With DFT (PBEsol), we obtain for the neutral titanium vacancy (next to 3 C and 3 N) in C2HfN2Ti3 in R-3m (cell size N_atoms = 32) an electronic DOS in a window of about ±0.4 eV centered on the Fermi energy of 0.283 states/eV per atom.
Calculations on AlO6Sr2Zr in I4/mmm with TASK yield an electronic DOS in a window of about ±0.4 eV centered on the Fermi energy of 0.477 states/eV per atom.
With DFT (PBEsol), we obtain for the neutral technetium vacancy in CaF6Tc in Fm-3m (cell size N_atoms = 32) (remark: doubtful: the average over energy may be far from the value at the Fermi level itself, and can even change the other way) an electronic DOS in a window of about ±0.4 eV centered on the Fermi energy of 1.338 states/eV per atom.
Calculations on In4TeS in Cm (1 + 1 superlattice) with r2SCAN meta-GGA yield an electronic DOS in a window of about ±0.4 eV centered on the Fermi energy of 0.269 states/eV per atom.
Calculations on Al2CoCu6Ru3 in Cm with r²SCAN+rVV10 yield an electronic DOS in a window of about ±0.4 eV centered on the Fermi energy of 0.531 states/eV per atom, a spin polarization around the Fermi energy of -10.73 % and a largest single-site spin moment (m_max) of 2.053 μ_B.
With r2SCAN meta-GGA, we obtain for In4NbRh6Ti in Cmmm an electronic DOS in a window of about ±0.4 eV centered on the Fermi energy of 0.634 states/eV per atom and an energy relative to the I4/mmm ordering of -0.302 meV/atom.
Calculations on Cd4MnPd5 in P4/mmm (no spin) with HSE06 hybrid DFT (remark: doubtful: the cell isn't fully relaxed) yield an electronic DOS in a window of about ±0.4 eV centered on the Fermi energy of 0.405 states/eV per atom and an E − EFM (FM-initialized reference) of 4627 meV per Mn atom.
With r2SCAN meta-GGA, we obtain for tin incorporated on the germanium sublattice in Ge2NSc2V2 in I4/mmm (1-in-10 replacement) (remark: doubtful: the cells may differ in a second way, such as a distortion that only some of them made, so their differences needn't come from the stated change) an electronic DOS in a window of about ±0.4 eV centered on the Fermi energy of 0.592 states/eV per atom.